DFT results

## TiAuNiAl (F-43m)
DFT-PBEsol results
atomic volume: 14.4 A^3/atom

## rocksalt ThSb
r²SCAN+rVV10 results
remark: metallic, and in good metals electrons carry most of the heat
bulk-to-shear modulus ratio: 2.50
longitudinal sound velocity: 3.81 km/s
transverse sound velocity: 1.95 km/s
mean sound velocity v_m: 2.18 km/s
Debye temperature (Θ_D): 205 K
lower limit of lattice thermal conductivity: 0.43 W/m·K

## ordered Sr0.5Ca0.5Ga (Cmcm)
DFT (r2SCAN) results
plasma frequency: 2.74 eV
Fermi-surface rms average of v_F: 2.97 ×10⁵ m/s
product of electrical resistivity ρ and carrier mean free path λ: 21.2 ×10⁻¹⁶ Ω m²
minimum plasma frequency: 1.71 eV
maximum plasma frequency: 3.33 eV
ρλ along the most favorable axis: 13.6 ×10⁻¹⁶ Ω m²

## Zr4Nb4Ni (Cmc21)
r²SCAN with the coupling to phonons results
γ (r2SCAN, with SOC correction if any): 45.88 mJ/(mol K²)

## Ca2VF8 (C2/m)
r²SCAN+U results
V 3d electron count per atom (filled states): 2.7
band center ε_3d − E_VBM of occupied V states: -3.91 eV
F 2p electron count per atom (filled states): 5.7
band center ε_2p − E_VBM of occupied F states: -3.39 eV

## GdCuGe24Si32BP5 (P1)
DFT (r2SCAN) results
atomic volume: 20.8 A^3/atom

## layered antiperovskite Li7O2Br3 (I4/mmm)
DFT (r2SCAN) results
m_h (∥ ab): 1.9 m₀
hole effective mass along the c axis: 5.1 m₀

## Na2BaCuV2O8 (C2/c), at 300 kelvin
DFT (r2SCAN) results
median MFP of heat-carrying phonons: 14 nm
median v_g of heat-carrying phonons: 2.3 km/s
median lifetime of heat-carrying phonons: 5.7 ps

## NbPtAg4 (F-43m), on the lattice of NbPtCu4
DFT-PBEsol results
lowest zone-centre optic mode frequency (negative when imaginary): -77.38 1/cm

## Ti2Fe3Ir (P63/mmc)
r²SCAN + SOC results
m_L(Fe) with spins along the c direction: 0.068 μB
m_L(Fe) with spins along the a direction: 0.088 μB

## La4Pd5In (P4/mmm)
DFT-PBEsol results
formation enthalpy: -0.65 eV/atom

## NdNiC2 (Amm2)
DFT (r2SCAN) results
zz component of the Ni electric-field-gradient tensor in its principal axis system: 2.03 ×10²¹ V/m²
η_Q(Ni): 0.27
Ni quadrupolar coupling constant C_Q (absolute value): 7.97 MHz
highest-frequency Ni NQR line: 4.03 MHz
zz component of the C electric-field-gradient tensor in its principal axis system: -3.30 ×10²¹ V/m²
η_Q(C): 0.30

## CaHfO3 (R-3c)
DFT (r2SCAN) results
zz component of the Ca electric-field-gradient tensor in its principal axis system: 4.80 ×10²¹ V/m²
η_Q(Ca): 0.00
Ca quadrupolar coupling constant C_Q (absolute value): 4.73 MHz
highest-frequency Ca NQR line: 1.01 MHz
zz component of the Hf electric-field-gradient tensor in its principal axis system: 7.03 ×10²¹ V/m²
η_Q(Hf): 0.00

## BaY3(BO3)4 (R32)
hybrid DFT (HSE06) results
computed bandgap E_g for a single spin orientation: 6.78 eV

## orthorhombic InBr (111)/orthorhombic Ta3N5 (001) junction
r²SCAN+rVV10 with HSE06 band edges results
valence band offset of InBr with respect to Ta3N5: 1.82 eV
conduction band offset of InBr with respect to Ta3N5: 0.889 eV

## InAlP2Se8 (P222)
r²SCAN+rVV10 results
m*_h,b: 1.2 m₀
hole effective mass along the c axis: 1.4 m₀
m*_h,a: 1.8 m₀

## LaAlF6 (R-3m)
DFT (r2SCAN) results
La 5d electron count per atom (filled states): 0.8
band center ε_5d − E_VBM of occupied La states: -2.97 eV
La 4f electron count per atom (filled states): 0.2
band center ε_4f − E_VBM of occupied La states: -2.22 eV
Al 3p electron count per atom (filled states): 0.5
band center ε_3p − E_VBM of occupied Al states: -3.50 eV

## Ca2BN2H (Pnma), positive charge carriers (holes)
HSE06 + SOC results
peak thermoelectric power factor per relaxation time at 300 K for a thermopower magnitude of 100 μV/K or more: 11 ×10¹⁰ W/(m K² s)

## Ca2MgPt4Al3 (P-4m2)
DFT (r2SCAN) results
formation enthalpy: -1.04 eV/atom

## K2ScRuO6 (Amm2), on the lattice of K2TiRuO6
DFT-PBEsol results
net magnetic moment μ: 0.05 μB/atom

## Fr2Cu2F7 (C2/m)
hybrid DFT (HSE06) results
computed minimum direct energy gap: 1.05 eV
computed band gap in the presence of spin-orbit coupling: 0.97 eV

## amorphous Si25Sb10As7Se58
r²SCAN+rVV10 results
remark: a learned potential made the glass
gravimetric density: 3.804 g/cm³
Young's modulus (Y): 14.593 GPa
mean coordination number: 2.673
average distance between bonded atoms: 2.379 Å
formation energy: -0.293 eV/atom

## Cs5Co9CuAs10 (I-4)
DFT (r2SCAN) results
volumetric mass density: 5.98 g/cm³
E_compound − E_competing phases: 16 meV/atom
cohesive energy E_c: 3.50 eV/atom
total DOS at the Fermi energy: 0.41 per eV per atom

## Hf2C (R-3m)
DFT (r2SCAN) results
atomic volume: 16.3 A^3/atom